Calculated properties

PET-MAD, harmonic, on a structure that the potential relaxed and DFT didn't run on monoclinic WTa2O7 [P21/c] finished: MLIP ratio of the top to the bottom of the first phonon gap (1 if gapless) = 1, EZP (ML potential) = 68.2 meV/atom, vibrational entropy at 298 K by a learned potential = 192 J/(mol K)
PET-MAD, harmonic, on a structure that the potential relaxed and DFT didn't run on orthorhombic BeHg3S4 [Pmn21] finished: MLIP ratio of the top to the bottom of the first phonon gap (1 if gapless) = 1.49, EZP (ML potential) = 38.0 meV/atom, vibrational entropy at 298 K by a learned potential = 295.2 J/(mol K)
PET-MAD, harmonic, on a structure that the potential relaxed and DFT didn't run on orthorhombic AgTaBa [Pmmn] finished: MLIP ratio of the top to the bottom of the first phonon gap (1 if gapless) = 1, EZP (ML potential) = 16.0 meV/atom, vibrational entropy at 298 K by a learned potential = 146.4 J/(mol K)
PET-MAD, harmonic, on a structure that the potential relaxed and DFT didn't run on Sn2BiF [P21/m] finished: MLIP ratio of the top to the bottom of the first phonon gap (1 if gapless) = 1, EZP (ML potential) = 23.0 meV/atom, vibrational entropy at 298 K by a learned potential = 171.6 J/(mol K)
a learned potential, harmonic, on a structure that the potential relaxed and DFT didn't run on orthorhombic GaTi2Si3 [Amm2] finished: MLIP ratio of the top to the bottom of the first phonon gap (1 if gapless) = 1, EZP (ML potential) = 48.1 meV/atom, vibrational entropy at 298 K by a learned potential = 137.4 J/(mol K)
a learned potential, harmonic, on a structure that the potential relaxed and DFT didn't run on triclinic WMgO4 [P-1] finished: MLIP ratio of the top to the bottom of the first phonon gap (1 if gapless) = 1.03, EZP (ML potential) = 76.4 meV/atom, vibrational entropy at 298 K by a learned potential = 105.6 J/(mol K); vs measured: WMgO4 (monoclinic, P2/c): standard entropy = 101.17 J/(mol K) (298.15 K)
PET-OMat, harmonic, on a structure that the potential relaxed and DFT didn't run on trigonal Mn3BaSe4 [P3121] finished: MLIP ratio of the top to the bottom of the first phonon gap (1 if gapless) = 1, EZP (ML potential) = 23.2 meV/atom, vibrational entropy at 298 K by a learned potential = 337.6 J/(mol K)
PET-OMat, harmonic, on a structure that the potential relaxed and DFT didn't run on Sr2Gd2O5 [R-3m] finished: MLIP ratio of the top to the bottom of the first phonon gap (1 if gapless) = 1, EZP (ML potential) = 45.2 meV/atom, vibrational entropy at 298 K by a learned potential = 245.7 J/(mol K)
PET-OMat, harmonic, on a structure that the potential relaxed and DFT didn't run on triclinic RuAg4O5 [P-1] finished: MLIP ratio of the top to the bottom of the first phonon gap (1 if gapless) = 1.02, EZP (ML potential) = 46.1 meV/atom, vibrational entropy at 298 K by a learned potential = 304 J/(mol K)
a learned potential, harmonic, on a structure that the potential relaxed and DFT didn't run on monoclinic MnMgNa2F6 [P21/m] finished: MLIP ratio of the top to the bottom of the first phonon gap (1 if gapless) = 1, EZP (ML potential) = 47.9 meV/atom, vibrational entropy at 298 K by a learned potential = 247 J/(mol K)
PET-MAD, harmonic, on a structure that the potential relaxed and DFT didn't run on orthorhombic InRuAs2 [Pmn21] finished: MLIP ratio of the top to the bottom of the first phonon gap (1 if gapless) = 1, EZP (ML potential) = 30.7 meV/atom, vibrational entropy at 298 K by a learned potential = 141.6 J/(mol K)
a learned potential, harmonic, on a structure that the potential relaxed and DFT didn't run on triclinic Mn8Sb16O33 [P1] finished: MLIP ratio of the top to the bottom of the first phonon gap (1 if gapless) = 1.03, EZP (ML potential) = 58.9 meV/atom, vibrational entropy at 298 K by a learned potential = 1379 J/(mol K)
a learned potential, harmonic, on a structure that the potential relaxed and DFT didn't run on AuScO2 [P63/mmc] finished: MLIP ratio of the top to the bottom of the first phonon gap (1 if gapless) = 1, EZP (ML potential) = 61.1 meV/atom, vibrational entropy at 298 K by a learned potential = 93.6 J/(mol K)
PET-MAD, harmonic, on a structure that the potential relaxed and DFT didn't run on monoclinic TiSbCO5 [C2/m] finished: MLIP ratio of the top to the bottom of the first phonon gap (1 if gapless) = 1.05, EZP (ML potential) = 82.8 meV/atom, vibrational entropy at 298 K by a learned potential = 155.2 J/(mol K)
PET-MAD, harmonic, on a structure that the potential relaxed and DFT didn't run on Zn3InN3 [R3m] finished: MLIP ratio of the top to the bottom of the first phonon gap (1 if gapless) = 1.03, EZP (ML potential) = 54.9 meV/atom, vibrational entropy at 298 K by a learned potential = 174.3 J/(mol K)
a learned potential, harmonic, on a structure that the potential relaxed and DFT didn't run on scheelite VScO4 finished: MLIP ratio of the top to the bottom of the first phonon gap (1 if gapless) = 1.28, EZP (ML potential) = 75.9 meV/atom, vibrational entropy at 298 K by a learned potential = 99.0 J/(mol K)
PET-MAD, harmonic, on a structure that the potential relaxed and DFT didn't run on monoclinic MoAu2PtO6 [P2/c] finished: MLIP ratio of the top to the bottom of the first phonon gap (1 if gapless) = 1.02, EZP (ML potential) = 64.4 meV/atom, vibrational entropy at 298 K by a learned potential = 238 J/(mol K)
PET-OMat, harmonic, on a structure that the potential relaxed and DFT didn't run on monoclinic Ni2YF7 [P21] finished: MLIP ratio of the top to the bottom of the first phonon gap (1 if gapless) = 1, EZP (ML potential) = 49.9 meV/atom, vibrational entropy at 298 K by a learned potential = 233 J/(mol K)
a learned potential, harmonic, on a structure that the potential relaxed and DFT didn't run on orthorhombic InAgTi4 [Cmmm], element: Ti finished: MLIP ratio of the top to the bottom of the first phonon gap (1 if gapless) = 1, EZP (ML potential) = 33.3 meV/atom, vibrational entropy at 298 K by a learned potential = 189.6 J/(mol K), titanium phonon band centre from a machine-learned interatomic potential = 211 cm⁻¹, MLIP-predicted per-axis RMS thermal displacement of Ti atoms at 298 K = 0.077 angstrom
a learned potential, harmonic, on a structure that the potential relaxed and DFT didn't run on trigonal Ni10Ba [P-3], element: Ba finished: MLIP ratio of the top to the bottom of the first phonon gap (1 if gapless) = 1, EZP (ML potential) = 35.4 meV/atom, vibrational entropy at 298 K by a learned potential = 334 J/(mol K), barium phonon band centre from a machine-learned interatomic potential = 62 cm⁻¹
PET-MAD, harmonic, on a structure that the potential relaxed and DFT didn't run on orthorhombic AlCoB [Pnma] finished: MLIP ratio of the top to the bottom of the first phonon gap (1 if gapless) = 1.13, EZP (ML potential) = 66.8 meV/atom, vibrational entropy at 298 K by a learned potential = 50.4 J/(mol K)
a learned potential, harmonic, on a structure that the potential relaxed and DFT didn't run on rhombohedral ordered Hf1.5Zr0.5C [R-3m], element: Hf finished: MLIP ratio of the top to the bottom of the first phonon gap (1 if gapless) = 2.18, EZP (ML potential) = 54.0 meV/atom, vibrational entropy at 298 K by a learned potential = 77.1 J/(mol K), hafnium phonon band centre from a machine-learned interatomic potential = 137 cm⁻¹, MLIP-predicted per-axis RMS thermal displacement of Hf atoms at 298 K = 0.059 angstrom
a learned potential, harmonic, on a structure that the potential relaxed and DFT didn't run on CrNbO4 [P2/c] finished: MLIP ratio of the top to the bottom of the first phonon gap (1 if gapless) = 1, EZP (ML potential) = 75.8 meV/atom, vibrational entropy at 298 K by a learned potential = 91.8 J/(mol K)
a learned potential, harmonic, on a structure that the potential relaxed and DFT didn't run on orthorhombic Na5C8S2 [Imm2] finished: MLIP ratio of the top to the bottom of the first phonon gap (1 if gapless) = 1, EZP (ML potential) = 100.7 meV/atom, vibrational entropy at 298 K by a learned potential = 286 J/(mol K)